Computed values

K2Ni(NO3)4 in Cc was studied in r2SCAN+U, where its E(VB) − E(VB−1) in the spin channel of the valence-band maximum equals 0.00 eV and its energy offset to the valence-band maximum of the other spin channel equals 0.18 eV.
Within r2SCAN meta-GGA, LaCuW2O8 (lanthanum copper tungsten oxide) in P-1, No. 2 is found to have a vibrational contribution to the free energy at 50 K of 66 meV atom⁻¹, a vibrational contribution to the free energy at 100 K of 63 meV atom⁻¹, a vibrational contribution to the free energy at 200 K of 52 meV atom⁻¹, a vibrational contribution to the free energy at 298 K of 32 meV atom⁻¹, a vibrational contribution to the free energy at 600 K of -63 meV atom⁻¹ and a vibrational contribution to the free energy at 1000 K of -245 meV atom⁻¹.
Within HSE06 hybrid DFT, Li4Y3MnSe8 (lithium yttrium manganese selenide) in R-3m, No. 166 is found to have a calculated spin-resolved band gap (one channel) of 2.43 eV.
Within r2SCAN+rVV10 shifted to the HSE06 gap, NH4Au(SCN)2 in C2/c, No. 15 is found to have a direct absorption onset at α = 1 μm⁻¹ of 3.51 eV, a calculated offset of the absorption onset above the band gap of 0.00 eV, a direct absorption onset at α = 10 μm⁻¹ of 3.62 eV, a direct absorption coefficient at 589 nm of 0.00 per μm and a η_max of an ideal 0.5 μm thick solar cell (direct transitions only) of 1.2 %.
YInW2O8 (yttrium indium tungsten oxide) in P-3m1, No. 164 was studied in HSE12s, where its calculated smallest direct gap equals 5.206 eV.
vanadium dioxide in Cc, No. 9 was studied in r2SCAN + SOC, where its spin magnetisation equals 0.34 T.
Within HSE06 hybrid DFT, Tl2NiInF6 in Fm-3m is found to have a calculated smallest direct gap of 2.45 eV and a calculated band gap in the presence of spin-orbit coupling of 0.91 eV.
Within r2SCAN+rVV10, the Ca-In-Bi compound CaInBi2 in P4/mmm, No. 123 is found to have a stiffness coefficient c11 of 47.9 GPa, a stiffness coefficient c12 of 29.9 GPa, a stiffness coefficient c13 of 21.7 GPa, a stiffness coefficient c33 of 97.5 GPa, a stiffness coefficient c44 of 8.8 GPa and a stiffness coefficient c66 of 22.7 GPa.